With HSE06 hybrid DFT, we obtain for SrGa2Bi (space group P4/mmm) a cell volume of 106.5 Å³, a number of atoms in the cell of 4 and a volume per atom of 26.62 Å³.
With r2SCAN meta-GGA, we obtain for HgRu₂Cr₃Ge (space group P4/nmm, tetragonal) a cell volume of 209.2 Å³ and a number of atoms in the cell of 14.
With r2SCAN+rVV10, we obtain for AcSe₂ (space group P2₁/c, monoclinic) a cell volume of 340.2 Å³ and a number of atoms in the cell of 12.
With r2SCAN+SOC, we obtain for AlAg₂Y₃ (space group P-3m1, trigonal) a cell volume (6 atoms) of 143.1 Å³.
Calculations on ZnAuAg₂Ba (space group I4mm, tetragonal) with rev-vdW-DF2 yield a cell volume (10 atoms) of 233.4 Å³ and a volume per atom of 23.34 Å³.
With MACE-MPA-0 (machine-learned potential), we obtain for Ba₅Sb₂O₂ (space group C2/m, monoclinic) a cell volume (Z = 2) of 629.8 Å³.
With rev-vdW-DF2, we obtain for GdScS3 (space group Pnma) a cell volume of 424.2 Å³, a number of atoms in the cell of 20 and a volume per atom of 21.21 Å³.
With PET-OMat-S (machine-learned potential), we obtain for AuAg₃Cl₄ (space group I4/mmm, tetragonal) a cell volume (Z = 2) of 355.7 Å³.
Calculations on TaHf₂Si₂ (space group P4/mbm, tetragonal) with r2SCAN meta-GGA yield a cell volume (10 atoms) of 171.0 Å³ and a volume per atom of 17.10 Å³.
With HSE06 hybrid DFT, we obtain for NbMo2In9 (space group Fmmm) a cell volume of 971.6 Å³ and a number of formula units Z of 4.
With EAM (force field), we obtain for fcc Cu a cell volume of 48.17 Å³ and a number of atoms in the cell of 4.
Calculations on Ni₄ZrHfB₄ (space group Cmmm, orthorhombic) with MACE-MPA-0 (machine-learned potential) yield a cell volume of 207.3 Å³ and a number of formula units Z of 2.
Calculations on GaIn₃SeS₃ (space group P2₁/m, monoclinic) with r2SCAN+rVV10 yield a cell volume of 380.2 Å³ and a number of atoms in the cell of 16.
Calculations on TaTiCaNaO₆ (space group Pc, monoclinic) with r2SCAN+rVV10 yield a cell volume of 226.6 Å³ and a number of atoms in the cell of 20.
With r2SCAN meta-GGA, we obtain for Mo₄Ta₈LiN₁₆ (space group P4/mmm, tetragonal) a cell volume of 306.8 Å³ and a number of formula units Z of 1.
With MEAM (force field), we obtain for AlN (space group F-43m) a cell volume (Z = 4) of 83.17 Å³.
Calculations on CsC₃N₃Se₃ (space group C2/c, monoclinic) with r2SCAN+rVV10 yield a cell volume of 903.6 Å³, a number of formula units Z of 4 and a volume per atom of 22.59 Å³.
Calculations on Ti₃WO₈ (space group Cmmm, orthorhombic) with DFT (PBE) yield a cell volume of 262.0 Å³ and a number of atoms in the cell of 24.
With r2SCAN meta-GGA, we obtain for Ir₂ScB₂ (space group P3₁, trigonal) a cell volume (Z = 3) of 178.7 Å³ and a volume per atom of 11.91 Å³.
With r2SCAN+rVV10, we obtain for Pb₃GeS₄ (space group Pmn2₁, orthorhombic) a cell volume of 406.2 Å³ and a number of formula units Z of 2.
Calculations on Ga₄ZnCdO₈ (space group F-43m, cubic) with DFT-LDA yield a cell volume (56 atoms) of 599.7 Å³ and a volume per atom of 10.71 Å³.
With DFT (PBE), we obtain for Ir₁₅Cr₂Mg₈ (space group C2/m, monoclinic) a cell volume of 824.0 Å³ and a number of formula units Z of 2.
With r2SCAN meta-GGA, we obtain for ZnFe₄ (space group I4/m, tetragonal) a cell volume of 121.4 Å³, a number of atoms in the cell of 10 and a volume per atom of 12.14 Å³.
Calculations on Al₂O₃ (space group C2/c, monoclinic) with PET-MAD-S 1.6+D3(BJ) (machine-learned potential) yield a cell volume (Z = 4) of 228.7 Å³.
With DFT (PBE), we obtain for AlInCu₂O₄ (space group P-3m1, trigonal) a cell volume (8 atoms) of 97.77 Å³ and a volume per atom of 12.22 Å³.
With r2SCAN+rVV10, we obtain for BaYCuSe3 (space group Cmcm) a cell volume of 612.2 Å³ and a number of atoms in the cell of 24.
Calculations on PaBiK₂O₆ (space group Fm-3m, cubic) with DFT (PBEsol) yield a cell volume (40 atoms) of 616.8 Å³.
With SevenNet-0 (machine-learned potential), we obtain for PbSnGe₃Si₃ (space group Pm, monoclinic) a cell volume of 208.4 Å³ and a number of formula units Z of 1.
With r2SCAN meta-GGA, we obtain for rock-salt CaO (space group Fm-3m, cubic) a cell volume (8 atoms) of 111.0 Å³.
With MEAM (force field), we obtain for FePt (space group R-3m, rhombohedral) (remark: not the ground state) a cell volume (hexagonal axes) of 163.0 Å³ and a number of atoms in the cell of 12.
With r2SCANh, we obtain for Cd₂Hg₂MgTe₅ (space group I-4m2, tetragonal) a cell volume of 696.8 Å³ and a number of formula units Z of 2.
Calculations on PdFeZr₂Sb₂ (space group I-42d, tetragonal) with r2SCAN meta-GGA yield a cell volume of 481.4 Å³ and a number of formula units Z of 4.